Computed values

Compound	Space group	Case	Functional	Remark	Result	experiment
LiCd2GaSe3S	Cc	-	B1WC	doubtful: it includes the strain energy of another functional's geometry	energy difference ΔE with respect to the Cm arrangement having 67% dissimilar-atom pairs 43.23 meV/atom	-
cuprite cuprous oxide	-	Cl–Cl complex (Cl_{O}–Cl_{O})	HSE06 hybrid DFT	the host may rearrange around Cl_O(-1)	pair binding energy for E_F at the CBM (energy released on pairing) 0.75 eV	-
ordered PbS0.6Se0.4(110) slab	I4/mmm	9.0 Å film	r2SCAN meta-GGA	-	calculated band-gap energy 1.16 eV	-
Ca2Cu4SnSb3	P-4m2	-	r2SCAN meta-GGA	-	avg. Bader vol. (Ca) 15.0 Å3; avg. Bader vol. (Cu) 16.9 Å3; avg. Bader vol. (Sn) 25.6 Å3; avg. Bader vol. (Sb) 29.8 Å3	-
Li2USn3Se6	C2/m	-	r2SCAN+rVV10	-	ΔE to next VB (same spin) 0.44 eV	-
FeVF6	R-3	at 600 K	r2SCAN+U	-	frequency at 50% cumulative lattice thermal conductivity for 100 nm grains 88 cm-1; frequency at 90% cumulative lattice thermal conductivity for 100 nm grains 321 cm-1	-
PdSb2S4	P21/c	-	r2SCAN+rVV10 shifted to the HSE06 gap	-	calculated absorption edge offset above E_g 0.29 eV; photon energy at which the direct absorption coefficient reaches 10 μm⁻¹ 2.22 eV; linear absorption coefficient (direct transitions, 589 nm) 4.5 per μm; ideal solar cell efficiency η (thickness L = 0.5 μm, direct absorption) 22.4 %	-
Na2ZnSiSe2S2	C2	-	DFT (PBEsol)	-	ΔE_f -0.88 eV per atom	-
MgIn2SnAs4	I-42m	Zr-for-In substitution (Zr_{In}), in the growth that favours it most	r2SCAN+rVV10 with HSE06 band edges	-	midgap formation energy 1.47 eV	-
CoPS	P213	Cl substituting for S, 1 in 8	HSE06 hybrid DFT	-	calculated widest DOS gap near the Fermi level E_F 1.724 eV; calculated highest occupied to lowest unoccupied eigenvalue gap 0.000 eV	undoped CoPS (pyrite-type derivative, tetragonal): band gap 0.4 eV (298 K)
ScRhIrSn	I-4m2	-	r2SCAN meta-GGA	-	mean net atomic charge of Sc from Bader analysis 1.60 e; mean net atomic charge of Rh from Bader analysis -0.81 e; mean net atomic charge of Ir from Bader analysis -1.37 e; mean net atomic charge of Sn from Bader analysis 0.57 e	-
MgTiFe4	F-43m	-	HSE06 hybrid DFT	doubtful	net magnetic moment μ 1.40 μB/atom	-
ZrGe (zirconium monogermanide)	Cmcm	-	r2SCAN meta-GGA	-	stiffness coefficient c11 204 GPa; stiffness coefficient c12 66.4 GPa; stiffness coefficient c13 114 GPa; stiffness coefficient c22 279 GPa; stiffness coefficient c23 66.4 GPa; stiffness coefficient c33 206 GPa	-
In2Ti2O7	C2/m	In-on-Ti antisite defect (In_{Ti}), in the growth that favours it most	r2SCAN with HSE06 band edges	-	midgap formation energy 1.45 eV	-
C28H24N2O4S4	P-1	at 2 GPa	HSE06+D3(BJ)	-	calculated band-gap energy 1.47 eV	-
Ta2V3Ni	R-3m	-	MACE-MPA-0 (machine-learned potential)	-	polycrystalline shear modulus in the Voigt-Reuss-Hill approximation 77.81 GPa; E_VRH 206.0 GPa; elastic constant C11 294.5 GPa; elastic constant C12 144.2 GPa; elastic constant C13 138.7 GPa; elastic constant C33 322.2 GPa	-
Y-terminated YB2(0001) covered by RuAl(110)	-	-	r2SCAN+rVV10	-	ideal work of separation (W_sep) 3.55 J/m2; work of adhesion (lesser of the work of separation and twice the metal surface energy) 3.55 J/m2; angle of contact 72 °; interlayer distance at the interface 2.63 angstrom	-
Li4FeSiO6	C2	-	r2SCAN+U	-	CBM effective mass 10.00 m0	-
orthorhombic calcium zirconate	-	Li-for-Ca substitution (Li_{Ca}), in the growth that favours it most	r2SCAN with HSE06 band edges	-	defect formation energy ΔH_D,q (q = +1, E_F = E_V) 0.98 eV; defect formation energy ΔH_D,q (q = 0, E_F = E_V) 1.93 eV; defect formation energy ΔH_D,q (q = -1, E_F = E_V) 2.88 eV	-
NaHSe	Ama2	-	DFT (PBEsol)	-	lowest optical-branch frequency at the BZ center (negative for an imaginary mode) 48.77 cm-1; mean electronic dielectric constant ε_∞ 2.954; orientationally averaged refractive index in the long-wavelength limit 1.719	-
C19H16N2O4	P1	-	r2SCAN meta-GGA	-	r2SCAN-calculated gap in the absence of spin-orbit effects 1.97 eV	-
VSi2O6	C2/c	-	HSE06 hybrid DFT	-	optical permittivity ε_opt 3.53; index of refraction 1.88; refractive index anisotropy (Δn) 0.110; reflectivity below the band gap 0.093; electronic polarizability 11.2 Å³ per formula unit	-
KLaTeSe	R3m	-	r2SCAN+rVV10	-	CBM effective mass 0.63 m0	-
RhSbSe	P213	electrons in the conduction band	HSE06 + spin-orbit coupling	-	Seebeck coefficient at 900 K and a carrier concentration of 1e+18 cm⁻³ -509 μV/K; Seebeck coefficient at 900 K and a carrier concentration of 1e+19 cm⁻³ -584 μV/K; Seebeck coefficient at 900 K and a carrier concentration of 1e+20 cm⁻³ -390 μV/K; Seebeck coefficient at 900 K and a carrier concentration of 1e+21 cm⁻³ -197 μV/K	-